## Zr3N4 (Fd-3m), (100) surface plane
r2SCAN results
surface formation energy: 1.21 J/m²